When rhombohedral SnSrTe$_2$ (R$\bar{3}$m) is calculated with DFT (PBEsol) (remark: doubtful), the mean electronic relative permittivity is 11.69 and the long-wavelength refractive index (mean over directions) is 3.420.

We ran r2SCAN meta-GGA on Mn2PtNi5 (Pbam) and found that its density of states within about 0.4 eV of the Fermi level is 0.635 states/eV per atom, its spin polarisation near the Fermi level is -27.40 % and its largest spin moment on one atom is 3.713 μB.

We ran vdW-DF-cx on monoclinic Al$_2$Se$_3$S$_2$ (Cm) (uniaxially strained by +2% along [010], zero transverse strain) and found that its theoretical band gap is 1.83 eV.

We ran r2SCAN meta-GGA on fluorine at an interfacial interstitial position in the Sc$_3$Si$_5$(11$\bar{2}$0)/Si(001) contact (incorporated dose: 1.12x10^14 at/cm2) (remark: another sort of site lies lower; an idealized interface; this method failed its lab check) and found that its energy relative to the main interface site (as an interstitial, in the interior of Si) is 2.30 eV, its energy relative to the main interface site (as an interstitial, in the interface) is 0.00 eV, its energy relative to the main interface site (in place of Si, in the interface) is -0.12 eV, its energy relative to the main interface site (in place of Si, in the interior of Sc3Si5) is 0.23 eV and its energy relative to the main interface site (as an interstitial, in the interior of Sc3Si5) is 0.61 eV.

We ran r2SCAN meta-GGA on orthorhombic SnPtCuS$_4$ (Imma) and found that its states at the Fermi level is 0.35 per eV per atom.

When tetragonal Pd$_5$YCa$_4$ (P4/mmm) is calculated with r2SCAN meta-GGA, the mean Bader basin volume (Ca) is 13.6 Å³, the mean Bader basin volume (Y) is 15.1 Å³ and the mean Bader basin volume (Pd) is 29.2 Å³.

When RhPS (Pca21) is calculated with r2SCAN meta-GGA (remark: signs depend on the cell's orientation), the piezoelectric stress coefficient (e15) is 0.16 C/m², the piezoelectric stress coefficient (e24) is 0.04 C/m², the piezoelectric stress coefficient (e31) is 0.23 C/m², the piezoelectric stress coefficient (e32) is -0.14 C/m² and the piezoelectric stress coefficient (e33) is -0.06 C/m².

When KLuW2O8 (C2/c) is calculated with r2SCAN shifted to the HSE06 gap, the onset of direct absorption at 1 per μm is 5.20 eV, the theoretical onset above band gap is 0.13 eV, the onset of direct absorption at 10 per μm is 5.36 eV, the direct absorption at 589 nm is 0.00 per μm and the efficiency of an ideal solar cell 0.5 μm thick by direct absorption is 0.0 %.

We ran r2SCAN meta-GGA on hexagonal PdTiGe (P$\bar{6}$2m) (remark: without LO-TO splitting) and found that its highest zone-center phonon frequency is 260 cm-1.

We ran r2SCAN meta-GGA on tetragonal AuAg$_4$Y$_5$ (P4/mmm) and found that its interband ε2 (0.5 eV) is 54, its interband ε2 (0.75 eV) is 53, its interband ε2 (1 eV) is 24, its interband ε2 (1.25 eV) is 9.8, its interband ε2 (1.5 eV) is 6.3 and its interband ε2 (2 eV) is 5.7.

We ran r2SCAN with HSE06 band edges on a Si substitutional on As (Si$_{As}$) in quartz-type aluminum arsenate (remark: further charges may be stable) and found that its zero phonon line (electron capture at charge 0) is 3.44 eV, its relaxation energy (electron capture at charge 0) is 1.18 eV, its mean phonon energy (electron capture at charge 0) is 85 meV, its lower bound on the Huang Rhys factor (electron capture at charge 0) is 13.9, its classical barrier to nonradiative capture (electron capture at charge 0) is 1.09 eV and its emission peak if radiative (electron capture at charge 0) is 2.26 eV.

When tetragonal AuLa$_2$Sr (P4mm) is calculated with r2SCAN meta-GGA, the states at Fermi level with spin-orbit coupling is 0.88 per eV per atom.

When rhombohedral UCsSeS (R3m) is calculated with HSE06 hybrid DFT, the theoretical band gap is 0.56 eV.

When monoclinic ZnAu$_2$SiS$_2$Te$_2$ (C2) is calculated with DFT (PBEsol) (remark: without LO-TO splitting), the highest zone-center phonon frequency is 528 cm-1.

We ran r2SCAN meta-GGA on orthorhombic Sn$_3$Sc$_7$N$_2$ (Cmmm) and found that its field gradient Vzz (N) is 1.03 ×10²¹ V/m², its field gradient's asymmetry (N) is 0.94, its quadrupole coupling size (N) is 0.507 MHz and its highest NQR line (N) is 0.500 MHz.

We ran r2SCAN+U on the (10$\bar{1}$1) face of hexagonal Mn$_2$SrBaO$_6$ (P6$_3$/mmc) (BaO$_2$ (out of BaO$_3$) termination above Sr, from the bulk band edges) and found that its surface ionization energy is 4.68 eV.

We ran r2SCAN+rVV10 on the (100) face of cubic W$_4$SiTe$_8$ (F$\bar{4}$3m) and found that its surface energy is 0.50 J/m2.

When La3Pd4In2 (C2/m) is calculated with r2SCAN meta-GGA, the elastic constant (C46) is 1.5 GPa.

We ran r2SCAN with HSE06 band edges on a Ho substitutional on Hg (Ho$_{Hg}$) in wurtzstannite HgCu$_2$GeS$_4$ (in the growth limit that most favours this defect) and found that its formation energy with Fermi level in mid gap is 1.10 eV.

When tetragonal ZnCa$_2$Sr (P4/mmm) is calculated with HSE12s, the theoretical band gap is 0.00 eV.

When monoclinic V$_2$P$_3$O$_{12}$ (P2$_1$/c) is calculated with r2SCAN+U, the effective density of valence states at 300 K is 1e+20 per cm³, the distance to the next valence band of its spin is 0.00 eV and the distance to the valence top of the other spin is 1.07 eV.

We ran the RPA on formation and cohesion (on r2SCAN's orbitals) on alpha-GeTe (R3m) and found that its cohesive energy by the RPA is 3.04 eV per atom. Experimentally, it has a cohesive energy of 589 kJ/mol (heats of formation).

When F on S's site in RuSbS (P21/c) is calculated with r2SCAN with HSE06 band edges, the emission width at 300 K (hole capture at charge -1) is 0.26 eV.

When p-type transport in beta-beryllium oxide is calculated with HSE06 with spin–orbit coupling, the Seebeck coefficient at 600 K (doping 1e+18 per cm³) is 740 μV/K, the Seebeck coefficient at 600 K (doping 1e+19 per cm³) is 542 μV/K, the Seebeck coefficient at 600 K (doping 1e+20 per cm³) is 346 μV/K and the Seebeck coefficient at 600 K (doping 1e+21 per cm³) is 163 μV/K.

When monoclinic IrLa$_4$PSe$_2$ (P2/m) is calculated with r2SCAN+rVV10, the volume is 27.9 Å³/atom.

When monoclinic UCu$_2$Sr$_2$S$_5$ (C2/m) is calculated with HSE06 hybrid DFT, the electronic permittivity is 6.10, the refractive index is 2.47, the birefringence is 0.232, the reflectance below the gap is 0.180 and the electronic polarisability is 32.7 Å³ per formula unit.

When Sc5Sb4As (I4/mmm) is calculated with r2SCAN meta-GGA, the elastic constant (C11) is 127 GPa, the elastic constant (C12) is 63.9 GPa, the elastic constant (C13) is 27.2 GPa, the elastic constant (C33) is 166 GPa, the elastic constant (C44) is 31.3 GPa and the elastic constant (C66) is 69.4 GPa.

When triclinic C$_{26}$H$_{18}$N$_8$O$_6$ (P$\bar{1}$) is calculated with r2SCAN+rVV10 shifted to the HSE06 gap, the onset of direct absorption at 10 per μm is 1.79 eV and the efficiency of an ideal solar cell 0.5 μm thick by direct absorption is 16.7 %.

We ran r2SCAN meta-GGA on the (100) face of B1 lanthanum nitride (LaN termination above LaN, from the bulk band edges) and found that its surface ionization energy is 2.71 eV.

We ran r2SCAN meta-GGA on orthorhombic Sr$_2$LiGe$_3$ (Fmmm) and found that its interband ε2 (0.5 eV) is 9.2, its interband ε2 (0.75 eV) is 12, its interband ε2 (1 eV) is 12, its interband ε2 (1.25 eV) is 10, its interband ε2 (1.5 eV) is 8.0 and its interband ε2 (2 eV) is 11.

When a N substitutional on S (N$_{S}$) in monoclinic Si$_2$SeS$_3$ (Cm) (Wyckoff site 2a, x = 0.62, y = 0, z = 0.32) is calculated with r2SCAN+rVV10 with HSE06 band edges (remark: further charges may be stable), the transition level above valence band (0/-1) is 1.62 eV and the transition level below conduction band (0/-1) is 1.87 eV.

When hexagonal Zn$_3$S$_2$Se (P6$_3$mc) (pressure: 6 GPa) is calculated with DFT (PBEsol), the change in volume is -6.808 %.